DFT results

Formula, Space group, Case, Functional, Result
BSSe, P-1, -, DD-RSH-CAM, calculated smallest direct gap 3.615 eV
CdMg2Se4Sn, C2/m, -0.75% biaxial strain in the (010) plane, GW (G0W0 from PBEsol), calculated smallest direct gap 2.082 eV
Ca4GeS5, I4, at 2 GPa, HSE06, calculated smallest direct gap 3.193 eV
Ba2LaNbO6, C2/m, "+2% uniaxial strain along [100], other dimensions held", HSE06, "calculated smallest direct gap 4.644 eV; energy relative to the unstrained cell 4.120 meV/atom; uniaxial stress, positive in tension 4.002 GPa"
Mg2Zn4S3Se3, P2/m, on the lattice of Mg2Cd4S3Se3, HSE06, calculated smallest direct gap 1.129 eV
Hg2P4SiSn, I-4, -, PBEsol, calculated smallest direct gap 0.437 eV
GeSi, P3m1, -, r2SCANh, calculated smallest direct gap 1.447 eV
Li4H16As3PC4O12, P1, -, PBEsol+D3(BJ), calculated smallest direct gap 4.844 eV